## intermetallic NbVPt14 in Imm2
DFT (r2SCAN) results
cell volume (Z = 2): 490.6 Å³

## Na2ZrCl6 in R-3
r2SCAN+D3(BJ) results
cell volume (hexagonal axes, 27 atoms): 690.9 Å³

## Li3MnB2O6 in P21/c
PBE+U results
cell volume (Z = 2): 227.0 Å³

## scandium magnesium titanium antimonide ScMg3TiSb4 in P2_1/m
r2SCAN+rVV10 results
cell volume (36 atoms): 877.0 Å³

## indium gallium phosphide In3GaP4 in I-43m
DFT (r2SCAN) results
cell volume (16 atoms): 320.6 Å³

## AgAlSeS in I2_12_12_1
r2SCAN+rVV10 results
cell volume: 360.0 Å³
number of atoms in the cell: 16

## intermetallic Nb5MnPt4 in P4/mmm
PET-OMat-S (machine-learned potential) results
cell volume (10 atoms): 161.7 Å³

## Sn6Si3Ge in R3m
PET-OMAD-S (machine-learned potential) results
cell volume (hexagonal axes): 860.5 Å³
number of formula units Z: 3